DFT results

According to Boltzmann equation in r²SCAN, with Mn's mass set to 127.6, MgMnTe2 (magnesium manganese telluride) (P-4m2) (temperature: 300, mass of: Mn, mass: 127.6) (remark: without scattering by spins) has a κ_l,b (300 K, BTE, r2SCAN, mass substitution on one element) of 7.12 W m-1 K-1 and a r²SCAN Boltzmann transport lattice thermal conductivity κ_lat along c at 300 K with an artificial mass for one element of 6.84 W m-1 K-1.